DFT results

Holes in the valence band of Zr<sub>2</sub>TiO<sub>6</sub> (zirconium titanium oxide) (P4<sub>2</sub>/mnm, no. 136) was studied in r²SCAN+SOC, where its Seebeck coefficient at 900 K (doping 1e+18 per cm³) equals 723 μV/K, its Seebeck coefficient at 900 K (doping 1e+19 per cm³) equals 525 μV/K, its Seebeck coefficient at 900 K (doping 1e+20 per cm³) equals 328 μV/K and its Seebeck coefficient at 900 K (doping 1e+21 per cm³) equals 148 μV/K.
Within HSE06+SOC, conduction-band electrons in ordered Mg<sub>0.5</sub>Cd<sub>0.5</sub>SnAs<sub>2</sub> (I-4, no. 82) is found to have a Seebeck coefficient at 900 K (doping 1e+18 per cm³) of -303 μV/K and a Seebeck coefficient at 900 K (doping 1e+19 per cm³) of -139 μV/K.
Holes in the valence band of CuCo<sub>4</sub>GaS<sub>8</sub> (copper cobalt gallium sulfide) (F-43m, no. 216) was studied in r²SCAN+SOC (remark: The undoped crystal's own electrons and holes change the coefficient by 10 μV/K or more up to 10¹⁸ per cm³ at 600 K and up to 10²⁰ at 900 K, and the second set's often at heavier doping and lower temperature too. Those values, of which some even have their sign reversed, hang on the gap, and on giving electrons and holes the same relaxation time. r2SCAN usually makes a gap too narrow. HSE06 gives these bands a gap of 1.56 eV), where its Seebeck coefficient at 900 K (doping 1e+18 per cm³) equals -368 μV/K, its Seebeck coefficient at 900 K (doping 1e+19 per cm³) equals -94 μV/K, its Seebeck coefficient at 900 K (doping 1e+20 per cm³) equals 442 μV/K and its Seebeck coefficient at 900 K (doping 1e+21 per cm³) equals 271 μV/K.
Holes in wurtzite BAs (P63mc) was studied in HSE06+SOC, where its Seebeck coefficient at 900 K (doping 1e+18 per cm³) equals 551 μV/K, its Seebeck coefficient at 900 K (doping 1e+19 per cm³) equals 356 μV/K and its Seebeck coefficient at 900 K (doping 1e+20 per cm³) equals 182 μV/K.